r²SCAN predicts that HfRh<sub>6</sub>Ge<sub>3</sub>P (No. 187) has an unsigned quadrupole coupling constant (QCC) of Ge of 44.5 MHz, a highest nuclear quadrupole resonance frequency of germanium of 7.13 MHz, a principal EFG component V<sub>zz</sub> at the P site of -0.16 ×10²¹ V/m² and an asymmetry parameter of the electric field gradient at P of 0.00.

WC gives a vanadium atom occupying a Hf lattice site in CaLa<sub>2</sub>HfO<sub>6</sub> (No. 146) (1/4 substitution) (remark: doubtful: it includes the strain energy of another functional's geometry) a substitutional energy of 3.6 eV.

r²SCAN predicts that HfRh2P2 (P-3m1) has a DOS(E<sub>F</sub>) (with SOC) of 0.41 per eV per atom and a cohesive energy E<sub>c</sub> including the spin-orbit interaction of 5.71 eV/atom.

r2SCAN+U gives RbPuBrCl<sub>3</sub> (No. 12) a mean atoms-in-molecules (AIM) charge on Rb of 0.89 e, a mean atoms-in-molecules (AIM) charge on Pu of 2.04 e, a mean atoms-in-molecules (AIM) charge on Br of -0.70 e and a mean atoms-in-molecules (AIM) charge on Cl of -0.74 e.

vdW-DF3-opt1 gives ordered Cd<sub>0.25</sub>Hg<sub>0.75</sub>Te (No. 121) ((100) biaxial strain, ε = +2%) a volume of 36 Å³ per atom.

r²SCAN predicts that Hf2VCr3 (R-3m) has a spin polarization at E<sub>F</sub> of -1 %.

PBEsol predicts that the (10-10) facet of MnCo (No. 164) (4.2 Å thick layer) (remark: doubtful) has a WF of 4.7 eV.

r²SCAN predicts that MgFe2PdO6 (R3) (temperature: 300) (remark: without scattering by spins) has a phonon thermal conductivity κ<sub>ph</sub> in the direction where it is highest, from the Boltzmann equation with r2SCAN at 300 K of 11.02 W/m-K, an average lattice thermal conductivity κ<sub>L</sub> at 300 K without isotope scattering (Boltzmann transport equation, r2SCAN) of 10.91 W/m-K, a lattice contribution to the thermal conductivity along a at 300 K (Boltzmann transport, r2SCAN functional) of 11.02 W/m-K, a BTE-calculated b-direction phonon thermal conductivity κ<sub>ph</sub> at 300 K in r2SCAN of 11.02 W/m-K and a phonon thermal conductivity along the c axis at 300 K from r2SCAN Boltzmann transport calculations of 10.44 W/m-K.

r2SCAN with HSE06 band edges predicts that a Li atom occupying a Cd lattice site in CdGa<sub>4</sub>As<sub>4</sub>S (No. 160) (at the chemical potential limit most favorable to the defect) has a formation energy in the 0 charge state with the Fermi level at the valence band maximum of 0.76 eV and a formation energy in the -1 charge state with the Fermi level at the valence band maximum of 0.79 eV.

HSE12 gives TiIr<sub>2</sub>Cu (No. 123) a computed band-gap energy of 0.0 eV.

r²SCAN gives the (103) facet of SrPd<sub>2</sub>As<sub>2</sub> (No. 123) a WF of 3.7 eV.

r²SCAN predicts that TbCu2Ge2 (I4/mmm, #139) has an interband ε<sub>2</sub> at 0.5 eV of 22, an interband ε<sub>2</sub> at 0.75 eV of 20, an interband ε<sub>2</sub> at 1 eV of 26, an interband ε<sub>2</sub> at 1.25 eV of 27, an interband ε<sub>2</sub> at 1.5 eV of 26 and an interband ε<sub>2</sub> at 2 eV of 15.